Calculated properties

* hexagonal Cl₃RbV [P6₃/mmc, hexagonal]: r2SCAN+U volume of the conventional unit cell 261.9 Å³, number of atoms in the cell 10
* tetragonal AgInLa₄ [P4/mmm, tetragonal]: DFT-PBEsol volume of the conventional unit cell (6 atoms) 175.6 Å³
* rhombohedral Al₃Te₂ [R3̄m, rhombohedral]: MACE-MPA-0 (machine-learned potential) volume of the conventional unit cell (hexagonal axes, Z = 3) 363.8 Å³, volume per atom 24.25 Å³
* NaTl-type CdLi: DFT (LDA) volume of the conventional unit cell (Z = 8) 267.9 Å³